K₆OI₂Cl₂ [C2/m] by r²SCAN+rVV10 -> effective mass of electrons 0.52 m_0
C₇H₉NO₂S [P1], under 2 GPa by r²SCAN+D3(BJ) (remark: doubtful: the cell isn't fully relaxed) -> effective mass of electrons 1.83 m_0
BaSrCdBr₆ [Imm2] by GAM -> effective mass of electrons 0.44 m_0
Ce₂SbON [I4̄m2] by r2SCAN meta-GGA -> effective mass of electrons 28.00 m_0
CsLi₂Bi [Pmmn] by DFT-LDA (remark: doubtful: the gap is so narrow that the bands may be inverted) -> effective mass of electrons 0.11 m_0
PbEuI₄ [P2/m] by r²SCAN+rVV10 -> effective mass of electrons 0.60 m_0
LiLuPtSn [F-43m] by SG4 (remark: doubtful) -> effective mass of electrons 1.10 m_0
NaTlSe₂ [R3m] by r²SCAN-L (remark: doubtful: the gap is so narrow that the bands may be inverted) -> effective mass of electrons 0.09 m_0
ullmannite-type IrBiS, -3.6% [001] uniaxial strain by r²SCAN+D3(BJ)+SOC -> effective mass of electrons 0.70 m_0
As₄O₂SeS₃ [P1] by rVV10 -> effective mass of electrons 0.34 m_0
RbBrF₂ [P6₃/mmc] by r2SCAN meta-GGA -> effective mass of electrons 1.14 m_0
Rb₂KYF₆ [P2₁/c] by r2SCAN meta-GGA -> effective mass of electrons 0.55 m_0
CsBSe3 [Cc] by r²SCAN+rVV10 -> effective mass of electrons 1.90 m_0
BaCr4S7 [P21/c] by r2SCAN meta-GGA -> effective mass of electrons 2.50 m_0
Al₃B₅N₅P₃ [Cm], freestanding sheet, 2 ML by mTASK -> effective mass of electrons 0.54 m_0
Cu₃Ti₂Ta₂O₁₂ [C2/m] by r2SCAN meta-GGA -> effective mass of electrons 1.80 m_0
Ba(NH₂)₂ [I4₁/amd] by r2SCAN meta-GGA -> effective mass of electrons 0.50 m_0
Ag2Mg(CO3)2 [C2/m] by r2SCAN meta-GGA -> effective mass of electrons 0.52 m_0
ZnScInTe₃ [Cmcm] by r²SCAN+rVV10 -> effective mass of electrons 0.60 m_0
LiInAl₂Cl₈ [P3̄m1] by r²SCAN+rVV10 -> effective mass of electrons 3.00 m_0
TlInMo₂O₈ [P3̄m1] by TASK (remark: doubtful) -> effective mass of electrons 3.13 m_0
CoHfF₆ [C2/m] by r²SCAN+U+rVV10 -> effective mass of electrons 24.00 m_0
SrScAgTe₂Se [Cmc2₁] by r2SCAN meta-GGA -> effective mass of electrons 0.77 m_0
LiAl(SO₄)₂ [C2/m] by r2SCAN meta-GGA -> effective mass of electrons 0.59 m_0